rhombohedral ordered Ga₀.₅Al₁.₅O₃ (R3) was studied in LDA, where its absorption length at 30.4 nm (TDDFT) equals 19.1 nm, its absorption length at 58.4 nm (TDDFT) equals 5.6 nm, its TD-DFT reflectivity R at λ = 30.4 nm equals 1.05 % and its TD-DFT reflectivity R at λ = 58.4 nm equals 28.4 %.
cubic AlLiCs₂Cl₆ (Fm3̄m) was studied in LDA, where its absorption length at 30.4 nm (TDDFT) equals 170.2 nm, its absorption length at 58.4 nm (TDDFT) equals 9.5 nm, its TD-DFT reflectivity R at λ = 30.4 nm equals 0.43 %, its TD-DFT reflectivity R at λ = 58.4 nm equals 14.8 % and its attenuation length at λ = 30.4 nm normalized to its value at λ = 58.4 nm equals 18.0.
Within r2SCAN, rhombohedral Al₂MgS₄ (R3̄m) is found to have an absorption length at 30.4 nm (TDDFT) of 417.7 nm, an absorption length at 58.4 nm (TDDFT) of 25.9 nm, a TD-DFT reflectivity R at λ = 30.4 nm of 0.18 %, a TD-DFT reflectivity R at λ = 58.4 nm of 8.2 % and an attenuation length at λ = 30.4 nm normalized to its value at λ = 58.4 nm of 16.2.
Within r2SCAN, LiAlS2 (I-42d) is found to have an absorption length at 30.4 nm (TDDFT) of 506.1 nm, an absorption length at 58.4 nm (TDDFT) of 26.7 nm, a TD-DFT reflectivity R at λ = 30.4 nm of 0.16 %, a TD-DFT reflectivity R at λ = 58.4 nm of 6.5 % and an attenuation length at λ = 30.4 nm normalized to its value at λ = 58.4 nm of 18.9.